Heusler ScAg₂In was studied in PBEsol, where its mean density of states in a window of roughly ±0.2 eV centred on EF equals 0.390 states/eV per atom, its avg. Fermi velocity vF equals 6.204 10⁵ m/s, its VRH shear modulus G equals 30.11 GPa, its VRH-averaged elastic modulus E equals 82.10 GPa, its C11 equals 110.5 GPa and its C12 equals 94.66 GPa. L21 ScNi₂Sn was studied in r²SCAN, where its mass density equals 7.80 g/cc, its cohesive energy Ec equals 4.68 eV atom⁻¹ and its density of states at the Fermi level equals 0.57 per eV per atom. Within r²SCAN, hexagonal KAuSe (space group P6₃/mmc, no. 194) is found to have a net magnetic moment μ of 0.00 μB per atom. Within r²SCAN+rVV10, monoclinic RhSeCl (space group C2/m, no. 12) is found to have a net magnetic moment μ of 0.00 μB per atom. cubic SbBO₃ (space group P2₁3, no. 198) was studied in r²SCAN, where its calculated direct band gap equals 4.84 eV. Within PBEsol, trigonal AlBN₂ (space group P3m1, no. 156) is found to have a volume per atom of 8.2 Å³ per atom. Within optB88-vdW, MoCoNiSi6 (space group I4mm) (at 6 GPa) is found to have a calculated band gap of 0.00 eV. orthorhombic KVF₃ (space group C222₁, no. 20) was studied in r²SCAN+U, where its enthalpy of formation equals -3.03 eV atom⁻¹. hexagonal KHg₂ (space group P6₃/mmc, no. 194) was studied in PBEsol, where its mass density equals 8.53 g/cc and its density of states at the Fermi level equals 0.48 per eV per atom. When KHg2 (α, KHg2 type, orthorhombic, Imma) is measured, the density is 7.95 g/cm³. Within PET-OMAD-S (machine-learned potential), rhombohedral ZnSiN₂ (space group R3m, no. 160) is found to have an enthalpy of formation of -0.63 eV atom⁻¹. Within r²SCAN, cubic HfTc₃B (space group Pm-3m, no. 221) is found to have a net magnetic moment μ of 0.44 μB per atom. Within PBE+D3(BJ), rock-salt RbCl is found to have a Voigt-Reuss-Hill Poisson ratio ν_VRH of 0.281, a longitudinal sound velocity vl (polycrystalline) of 3.170 km/s, a transverse elastic wave velocity in the polycrystal of 1.748 km/s and a θD from the mean sound velocity of 175.1 K. When RbCl (Fm-3m) is measured, the Poisson's ratio is 0.297 (rock salt, 295 K, Hill average from single-crystal stiffnesses, ultrasonic pulse), the longitudinal speed of sound is 3.068 km/s (rock salt, 300 K, Hill average of single-crystal elastic constants, resonance), the transverse speed of sound is 1.65 km/s (rock salt, 300 K, Hill average of single-crystal elastic constants, resonance) and the Debye temperature is 161 K (NaCl structure, 298 K, from Debye-Waller factors, X-ray/neutron diffraction or Mossbauer). Within r²SCAN, triclinic Cu₂CdSe₆ (space group P1, no. 1) (spin-paired calculation) is found to have a mass density of 6.23 g/cc, a cohesive energy Ec of 2.89 eV atom⁻¹ and a density of states at the Fermi level of 0.41 per eV per atom. The (101) surface of SrGa4 (space group I4/mmm) was studied in r²SCAN, where its surface energy equals 0.87 J m⁻². Ruddlesden-Popper Sr₂TiO₄ ((001) in-plane biaxial strain of -3%, no out-of-plane cell relaxation) was studied in WC (remark: doubtful), where its effective mass of electrons equals 0.53 m0. Within r²SCAN+rVV10, tetragonal NaInBr₂ (space group P4/mmm, no. 123) is found to have a net magnetic moment μ of 0.00 μB per atom.